First-principles data

Task: estimate the DFT (r2SCAN) result for HfZrN (Cmmm).
Answer: E_form -1.36 eV/atom

Q: What does DFT (r2SCAN) give for RaPdTeO6 (P312)?
A: The electric field gradient Vzz at Ra is -43.6 ×10²¹ V/m², the Ra quadrupolar asymmetry parameter ηQ is 0.00, the electric field gradient Vzz at Te is 4.85 ×10²¹ V/m², the Te quadrupolar asymmetry parameter ηQ is 0.00, the electric field gradient Vzz at O is -12.5 ×10²¹ V/m² and the O quadrupolar asymmetry parameter ηQ is 0.68.

Task: estimate the DFT (r2SCAN) result for Sr2Cu2ZrSe5 (C2/m).
Answer: electronic part of the relative permittivity at the r²SCAN level 9.56

Task: estimate the DFT (r2SCAN) result for ScBe13 (Fm-3c).
Answer: lightness (L*) 75, a* (CIELAB colour) -1, b* 2 and CIELAB chroma 2

Q: What does r2SCAN+rVV10 give for Immm Nb3B4(001) on P6/mmm ThIr5(10-10)?
A: The work of separation per unit area is 4.90 J m-2, the minimum interfacial distance is 2.32 Å and the ΔΦ (film relative to the substrate) is -1.28 eV.

Q: What does r2SCAN+rVV10 give for C5H5AgN2O4 (C2/c)?
A: The electric field gradient Vzz at Ag is -10.9 ×10²¹ V/m² and the Ag quadrupolar asymmetry parameter ηQ is 0.95.

Q: What does DFT (r2SCAN) give for hexagonal Mg2Ni (P6_222)?
A: The bulk modulus is 71 GPa.

Task: estimate the r2SCAN and r2SCAN+U result for Mg2Mo3O8 (P6_3mc) (remark: signs depend on the cell's orientation).
Answer: r51 (ionic) 1.93 pm/V, r13 (ionic) 0.77 pm/V and r33 (ionic) 1.40 pm/V

Q: What does hybrid DFT (HSE06) give for K2U3TaO12 (C2/m)?
A: The largest sphere-integrated U moment magnitude is 0.87 Bohr magnetons.

Q: What does DFT (r2SCAN) give for Lu2Mo4O15 (P2_1/c)?
A: The high-frequency relative permittivity is 3.53, the lattice contribution to the permittivity ε_latt is 5.22, the refractive index is 1.88, the refractive index anisotropy (Δn) is 0.056, the reflectance R (hν < Eg) is 0.093 and the αel is 35.3 Å³ per formula unit.

Task: estimate the DFT (r2SCAN) result for Cs2PbSnBi2 (Pnma).
Answer: E_form -0.37 eV/atom

Task: estimate the DFT (r2SCAN) result for KTiTaO5 (Pnma).
Answer: average volume per atom 14.1 Å³/atom

Task: estimate the hybrid DFT (HSE06) result for KCuSe (P6_3/mmc).
Answer: computed bandgap energy 1.35 eV

Q: What does r2SCAN+U give for the Ca 2p3/2 core level of CaV4O9 (P4/n)?
A: The BE relative to the VBM is 347.48 eV.

Task: estimate the r2SCAN+rVV10 result for Cu3Sn(001) on a RbDyO2(10-11) substrate.
Answer: minimum interfacial distance 2.11 Å and interface dipole (ID) 3.70 eV

Task: estimate the DFT (r2SCAN) result for Zn2(TeO3)F2 (Pnma).
Answer: rms displacement of O along the a axis at 298 K 0.105 Å, r.m.s. amplitude of vibration of oxygen parallel to the b axis at 298 K 0.080 Å, u_rms,∥c(O, 298 K) 0.100 Å, rms displacement of F along the a axis at 298 K 0.089 Å, r.m.s. amplitude of vibration of fluorine parallel to the b axis at 298 K 0.123 Å and u_rms,∥c(F, 298 K) 0.098 Å